When monoclinic AgMgCuSe2 (space group P2/c, No. 13) is calculated with DFT (PBEsol) (remark: doubtful), the average high-frequency dielectric constant is 8.621 and the zero-frequency electronic refractive index (directional average) is 2.936.

We ran r2SCAN+D4 on trigonal SrZnCdF6 (space group P312, No. 149) (+2% biaxial strain in (0001), no Poisson relaxation) and found that its average high-frequency dielectric constant is 2.184, its zero-frequency electronic refractive index (directional average) is 1.478 and its extraordinary minus ordinary refractive index is -0.045.

We ran DFT-LDA on trigonal CsPbTlCl6 (space group P312, No. 149) and found that its average high-frequency dielectric constant is 3.062 and its zero-frequency electronic refractive index (directional average) is 1.750.

We ran DFT (PBEsol) on rhombohedral Sc3In3GaN7 (space group R3m, No. 160) ((0001) plane strained biaxially by +0.5%) (remark: doubtful) and found that its average high-frequency dielectric constant is 10.29 and its zero-frequency electronic refractive index (directional average) is 3.207.